Simulation summary

When Y$_{3}$ScC$_{2}$Se$_{2}$ [No. 156] is calculated with PBEsol, the volume of the conventional unit cell (Z = 1) is 149.6 Å³.
We ran r²SCAN+rVV10 on Cs2CaGeBr6 [R-3] and found that its volume of the unit cell (hexagonal axes, Z = 3) is 1049 Å³.
We ran r²SCAN+rVV10 on Ti$_{3}$PdN [No. 140] and found that its unit cell volume is 271.4 Å³ and its number of atoms in the cell is 20.
We ran r²SCANh on GaSiO$_{3}$ [No. 15] and found that its unit cell volume is 599.6 Å³, its number of atoms in the cell is 40 and its volume per atom is 14.99 Å³.
When alpha-NiS is calculated with r2SCAN, the unit-cell volume is 56.36 Å³ and the number of atoms in the cell is 4.
When Ga2AlB3 [P-1] is calculated with r2SCAN, the volume of the unit cell (60 atoms) is 759.0 Å³.
When RhGe [Pnma] is calculated with vdW-DF-cx, the cell volume V (Z = 4) is 119.4 Å³.
When pseudobrookite MgTi$_{2}$O$_{5}$ is calculated with r2SCAN, the unit cell volume is 363.2 Å³, the number of atoms in the cell is 32 and the volume per atom is 11.35 Å³.